First-principles data

- ErAsO4 [I41/a], in the GdAsO4 lattice: DFT-PBEsol mean distance to the nearest neighbour 1.824 Å, mean distance from the Er site to its 8 nearest neighbours 2.380 Å
- Ra3Sr3Se2O4 [P-1], in the Ra3Sr3S2O4 lattice: DFT (r2SCAN) mean distance to the nearest neighbour 2.606 Å, mean distance from the Se site to its 6 nearest neighbours 3.110 Å
- ReFeP(010) [Pnma], 3.7 Å thick: DFT-PBEsol mean distance to the nearest neighbour 2.331 Å, distance between the film's outermost nuclei 2.541 Å, shortest distance between two atoms 2.278 Å
- Ag5SnSe6(010) [C2/m], 17.3 Å thick: DFT (r2SCAN) mean distance to the nearest neighbour 2.679 Å, distance between the film's outermost nuclei 15.36 Å, shortest distance between two atoms 2.643 Å
- PdAlO2 [P63/mmc], on the lattice of PdGaO2: DFT (r2SCAN) mean distance to the nearest neighbour 1.977 Å, mean distance from the Al site to its 6 nearest neighbours 1.945 Å
- La2Cr3Si [P63/mmc]: DFT (r2SCAN) (remark: doubtful) mean distance to the nearest neighbour 2.551 Å
- YIn6 [P4/nbm], (101) surface, 7.7 Å film: DFT (r2SCAN) mean distance to the nearest neighbour 3.030 Å, distance between the film's outermost nuclei 7.475 Å, shortest distance between two atoms 2.916 Å
- BaZnGe [P63/mmc], on the lattice of CaZnGe: DFT-PBEsol mean distance to the nearest neighbour 2.692 Å, mean distance from the Ba site to its 12 nearest neighbours 3.172 Å
- Sr3Hg2Sn2 [Immm], in the Sr3Zn2Sn2 lattice: DFT-PBEsol mean distance to the nearest neighbour 2.975 Å, mean distance from the Hg site to its 3 nearest neighbours 2.706 Å
- WPtNi2Al4 [R3m], +2.25% uniaxial strain along [11-20], other dimensions held: DFT (r2SCAN) mean distance to the nearest neighbour 2.522 Å, shortest distance from W to its first shell of neighbours 2.597 Å, longest distance from W to its first shell of neighbours 3.064 Å